According to dielectric-dependent PBE0, Al₀.₉P₀.₁O₁.₆/4H-SiC (remark: a learned potential made the glass) has a theoretical insulator gap of 7.581 eV.

According to r2SCAN+rVV10, Nd₂GeCl₂ [P3̄m1, no. 164] has an electron mass (in the ab plane) of 0.22 m_e and an electron mass (along c) of 0.75 m_e.

According to r2SCAN with HSE06 band edges, a vacancy on the sulfur sublattice in Ga₂S₃ (gallium sulfide) [Imm2, no. 44] (site 2a at 0 0 0.24) has a transition level above valence band (+2/0) of 0.07 eV, a transition level below conduction band (+2/0) of 2.51 eV, a transition level above valence band (0/-1) of 2.05 eV, a transition level below conduction band (0/-1) of 0.53 eV, a transition level above valence band (-1/-2) of 2.14 eV and a transition level below conduction band (-1/-2) of 0.45 eV.

According to r2SCAN, BaCdCu2P2 [P-3m1] has a volume of 19 Å³/atom.

At the r2SCAN level, the (313̄) η2-CuAl surface [C2/m, no. 12] (Al-terminated, with CuAl beneath) shows a tensile surface stress averaged over directions of 1.7 N/m.

According to r2SCAN+rVV10, NiSnTe3 [C2/m] has a theoretical band gap of 0.0 eV.

At the r2SCAN level, CuSc2TaN4 [Cm] shows a formation energy of -1.4 eV/atom.

At the r2SCAN + spin-orbit coupling level, hole carriers in SrHf(BO₃)₂ [R3̄, no. 148] shows a Seebeck coefficient at 900 K (doping 1e+18 per cm³) of 821 μV/K, a Seebeck coefficient at 900 K (doping 1e+19 per cm³) of 623 μV/K, a Seebeck coefficient at 900 K (doping 1e+20 per cm³) of 425 μV/K and a Seebeck coefficient at 900 K (doping 1e+21 per cm³) of 228 μV/K.

At the r2SCAN level, SrMgO₂ (strontium magnesium oxide) [P3₁21, no. 152] shows a density of 3.906 g/cm³, a mean distance to the nearest neighbour of 2.070 Å, a lattice constant a of 5.693 Å, a lattice constant c of 6.540 Å and a mean distance from the Sr site to its 4 nearest neighbours of 2.505 Å.

At the r2SCAN level, Mo₈Fe intermetallic [I4/mmm, no. 139] shows a log moment slope with log volume of 1.95 and a hydrostatic bulk modulus of 253 GPa.

At the r2SCAN+rVV10 level, C₁₆H₁₇F₃N₂O₂ [P1̄, no. 2] shows an energy above hull of 311 meV/atom, a cohesive energy of 4.79 eV/atom and a density of 1.51 g/cm³.

At the r2SCAN+U+rVV10 level, CoCl2 [I-43m] shows a Neel temperature of 60 K, a mean field temperature of 96 K, a Curie Weiss temperature of -96 K, a magnon bandwidth of 17 meV and a fastest magnon speed of 5.6 km/s. Experimentally, CoCl2 (CdCl2 type, R-3m) has a Curie-Weiss temperature of 38.1 K (magnetic susceptibility). Experimentally, CoCl2 (phase not stated) has a Néel temperature of 25 K (hexagonal layer magnetic ion lattice).

At the r2SCAN+U+rVV10 level, MoOF₂ [Immm, no. 71] shows a nearest neighbours (Mo–O) of 1.89 Å and a nearest neighbours (Mo–F) of 2.07 Å.

According to r2SCAN+rVV10, LiSrTeI [R-3m] has a mean Bader charge (Li) of 0.88 e, a mean Bader charge (Sr) of 1.51 e, a mean Bader charge (Te) of -1.62 e and a mean Bader charge (I) of -0.77 e.

According to HSE12s, Hf₂NiSi₂ (hafnium nickel silicide) [C2/m, no. 12] (+2.4% biaxial strain in the (001) plane, other dimensions held) has a density of states within about 0.2 eV of the Fermi level of 0.387 states/eV per atom, an energy relative to the unstrained cell of 20.94 meV/atom and a mean in-plane stress, positive in tension of 8.630 GPa.

At the r2SCAN+rVV10 level, Na3N [Pm-3m] shows a colour CIELAB (L*) of 51, a colour CIELAB (a*) of 11, a colour CIELAB (b*) of -29 and a colour CIELAB (C*) of 31.

At the r2SCAN level, Y₃Pt₄Ga₂ intermetallic [C2/m, no. 12] shows an electrons per atom (filled shells, Y 4d) of 1.9, a band centre from the Fermi level (filled shells, Y 4d) of -2.87 eV, an electrons per atom (filled shells, Pt 5d) of 9.0, a band centre from the Fermi level (filled shells, Pt 5d) of -3.40 eV, an electrons per atom (filled shells, Ga 4s) of 1.2 and a band centre from the Fermi level (filled shells, Ga 4s) of -6.90 eV.

At the r2SCAN+U level, MgMnB₂O₅ [P1̄, no. 2] (at 600 K) shows a frequency below which heat is carried (50%) of 80 cm-1 and a frequency below which heat is carried (90%) of 310 cm-1.

According to r2SCAN, La₂Cu₂O₂SeS [P4mm, no. 99] has a mean phonon frequency (La) of 136 cm-1, a mean phonon frequency (Cu) of 87 cm-1, a mean phonon frequency (O) of 380 cm-1, a mean phonon frequency (Se) of 137 cm-1 and a mean phonon frequency (S) of 218 cm-1.

According to r2SCAN, Fe₃Ir intermetallic [Pmmn, no. 59] has a net magnetic moment of 0.0 μB/atom.

At the HSE06 level, a hydrogen atom occupying an oxygen site in non-crystalline Si-N-O (40 at.% N and 20 at.% O, balance Si) (remark: this method failed its lab check in oxides; a learned potential made the glass) shows a standard deviation over sites of the transition level above valence band (+1/0) of 0.36 eV, a standard deviation over sites of the transition level above valence band (0/-1) of 0.52 eV and a standard deviation over sites of the transition level above valence band (+1/-1) of 0.34 eV.

According to r2SCAN, Zr2Fe [I4/mcm] has a mean spins with what they induce (Fe) of 1.57 μB.

According to B1WC, In₃GaSe₂S₂ [Cm, no. 8] (at 6 GPa) has a theoretical band gap of 1.1 eV.

At the r2SCAN+rVV10 level, R3m BaTiO3(11-20) on P-4m2 Si3Ge(112) [diamond structure (110)] shows a shortest distance across of 1.69 Å.